HISS+SOC predicts that Cd4Hg3S6Se in R3m, #160 (1 GPa) has a calculated band-gap energy of 0.94 eV.